DFT results

orthorhombic La3Cu (Pnma), -0.75% biaxial strain in the (001) plane / DFT-r2SCAN / lattice constant a 7.095 Å / lattice constant b 10.40 Å / lattice constant c 6.776 Å / density 6.378 g/cm³ / mean distance to the nearest neighbour 2.976 Å / shortest distance from Cu to its first shell of neighbours 2.960 Å